First-principles data

Formula; Space group; Method; Result
AlPt6Mn; P4/mmm; r2SCAN meta-GGA; "mean Bader basin volume (Mn) 9.6 Å³; mean Bader basin volume (Pt) 17.3 Å³; mean Bader basin volume (Al) 5.0 Å³"
CuLaCaSe3; Cmcm; r²SCAN+rVV10 shifted to the HSE06 gap; "computed onset above band gap 0.53 eV; onset of direct absorption at 10 per μm 3.40 eV; direct absorption at 589 nm 0.00 per μm; efficiency of an ideal solar cell 0.5 μm thick by direct absorption 10.9 %"